First-principles data

- Sr2Ag2TeSeF2 (P4mm, #99): r²SCAN (remark: without LO-TO splitting) highest-frequency Γ mode without LO–TO splitting 275 cm^-1
- Ba2ZnSb2 (Ibam): r2SCAN+rVV10 (remark: without LO-TO splitting) highest-frequency Γ mode without LO–TO splitting 171 cm^-1
- intermetallic SrTiPt2Ga (I-4m2, #119), -1.5% biaxial strain in the (001) plane: HSE (remark: without LO-TO splitting) highest-frequency Γ mode without LO–TO splitting 240 cm^-1
- Mg2Pb2S2TeSe (Pm): PET-OMat-S (machine-learned potential) (remark: without LO-TO splitting) highest-frequency Γ mode without LO–TO splitting 349 cm^-1